Calculated properties

Crystal  Symmetry  Theory  Remark  Result
monoclinic Tl$_{3}$Pu$_{2}$TiTe$_{6}$  #12  r²SCAN+rVV10 shifted to the HSE06 gap  -  theoretical absorption onset relative to the band gap 0.48 eV; direct absorption onset at α = 10 μm⁻¹ 1.68 eV; direct optical absorption coefficient α at λ = 589 nm 15 per μm; ideal solar conversion efficiency of a 0.5 micron thick PV cell without phonon-assisted absorption 18.1 %
orthorhombic K$_{2}$UOS$_{3}$  #71  r²SCAN+rVV10 shifted to the HSE06 gap  -  theoretical absorption onset relative to the band gap 0.04 eV; direct absorption onset at α = 10 μm⁻¹ 2.04 eV; ideal solar conversion efficiency of a 0.5 micron thick PV cell without phonon-assisted absorption 28.2 %
hexagonal Tb$_{3}$FeGaS$_{7}$  #173  r²SCAN shifted to the HSE06 gap  4f levels left out  theoretical absorption onset relative to the band gap 0.37 eV; direct absorption onset at α = 10 μm⁻¹ 3.59 eV; direct optical absorption coefficient α at λ = 589 nm 0.00 per μm; ideal solar conversion efficiency of a 0.5 micron thick PV cell without phonon-assisted absorption 3.7 %
monoclinic RbInO  #12  r²SCAN+rVV10 shifted to the HSE06 gap  -  theoretical absorption onset relative to the band gap 0.67 eV; direct absorption onset at α = 10 μm⁻¹ 2.38 eV; direct optical absorption coefficient α at λ = 589 nm 3.5 per μm; ideal solar conversion efficiency of a 0.5 micron thick PV cell without phonon-assisted absorption 14.5 %
monoclinic K$_{2}$LaBiTe$_{4}$  #10  r²SCAN shifted to the HSE06 gap + SOC  -  theoretical absorption onset relative to the band gap 0.21 eV; direct absorption onset at α = 10 μm⁻¹ 1.98 eV; direct optical absorption coefficient α at λ = 589 nm 19 per μm; ideal solar conversion efficiency of a 0.5 micron thick PV cell without phonon-assisted absorption 25.0 %
tetragonal Ba$_{2}$Cu$_{2}$SeSF$_{2}$  #99  r²SCAN shifted to the HSE06 gap  -  theoretical absorption onset relative to the band gap 0.23 eV; direct absorption onset at α = 10 μm⁻¹ 3.49 eV; direct optical absorption coefficient α at λ = 589 nm 0.00 per μm; ideal solar conversion efficiency of a 0.5 micron thick PV cell without phonon-assisted absorption 6.1 %
CaNi2RuO6  R3  r²SCAN+U shifted to the HSE06 gap  -  theoretical absorption onset relative to the band gap 0.06 eV; direct absorption onset at α = 10 μm⁻¹ 1.91 eV; direct optical absorption coefficient α at λ = 589 nm 31 per μm; ideal solar conversion efficiency of a 0.5 micron thick PV cell without phonon-assisted absorption 24.5 %
Fe6O7F5  Pm  r²SCAN+U shifted to the HSE06 gap  -  theoretical absorption onset relative to the band gap 0.30 eV; direct absorption onset at α = 10 μm⁻¹ 2.11 eV; ideal solar conversion efficiency of a 0.5 micron thick PV cell without phonon-assisted absorption 17.2 %
triclinic BaTmCo$_{4}$O$_{7}$  #1  r²SCAN+U shifted to the HSE06 gap  4f levels left out  theoretical absorption onset relative to the band gap 0.10 eV; direct absorption onset at α = 10 μm⁻¹ 3.09 eV; direct optical absorption coefficient α at λ = 589 nm 5.6 per μm; ideal solar conversion efficiency of a 0.5 micron thick PV cell without phonon-assisted absorption 20.9 %
monoclinic K$_{2}$CdPH  #11  r²SCAN shifted to the HSE06 gap  -  theoretical absorption onset relative to the band gap 0.24 eV; direct absorption onset at α = 10 μm⁻¹ 2.89 eV; direct optical absorption coefficient α at λ = 589 nm 0.037 per μm; ideal solar conversion efficiency of a 0.5 micron thick PV cell without phonon-assisted absorption 15.7 %
Cs2PdRh2S4  Fmmm  r²SCAN+rVV10 shifted to the HSE06 gap  -  theoretical absorption onset relative to the band gap 0.02 eV; direct absorption onset at α = 10 μm⁻¹ 1.31 eV; direct optical absorption coefficient α at λ = 589 nm 1.1 per μm; ideal solar conversion efficiency of a 0.5 micron thick PV cell without phonon-assisted absorption 31.2 %
tetragonal Ba$_{2}$MnTaO$_{6}$  #139  r²SCAN+U shifted to the HSE06 gap  -  theoretical absorption onset relative to the band gap 0.45 eV; direct absorption onset at α = 10 μm⁻¹ 4.52 eV; direct optical absorption coefficient α at λ = 589 nm 0.00 per μm; ideal solar conversion efficiency of a 0.5 micron thick PV cell without phonon-assisted absorption 3.9 %
monoclinic CuCo$_{3}$(PO$_{4}$)$_{4}$  #6  r²SCAN+U shifted to the HSE06 gap  -  theoretical absorption onset relative to the band gap 0.07 eV; direct optical absorption coefficient α at λ = 589 nm 6.8 per μm; ideal solar conversion efficiency of a 0.5 micron thick PV cell without phonon-assisted absorption 27.9 %
tetragonal LaUO$_{2}$I$_{2}$  #99  r²SCAN+rVV10 shifted to the HSE06 gap  -  theoretical absorption onset relative to the band gap 0.33 eV; direct absorption onset at α = 10 μm⁻¹ 2.40 eV; direct optical absorption coefficient α at λ = 589 nm 0.32 per μm; ideal solar conversion efficiency of a 0.5 micron thick PV cell without phonon-assisted absorption 16.6 %
trigonal LiInMo$_{3}$O$_{8}$  #156  r²SCAN+U shifted to the HSE06 gap  -  theoretical absorption onset relative to the band gap 0.00 eV; direct absorption onset at α = 10 μm⁻¹ 2.94 eV; direct optical absorption coefficient α at λ = 589 nm 0.00 per μm; ideal solar conversion efficiency of a 0.5 micron thick PV cell without phonon-assisted absorption 9.0 %
orthorhombic CsBeCrSe$_{3}$  #63  r²SCAN+rVV10 shifted to the HSE06 gap  -  theoretical absorption onset relative to the band gap 0.09 eV; direct absorption onset at α = 10 μm⁻¹ 1.96 eV; direct optical absorption coefficient α at λ = 589 nm 12 per μm; ideal solar conversion efficiency of a 0.5 micron thick PV cell without phonon-assisted absorption 25.9 %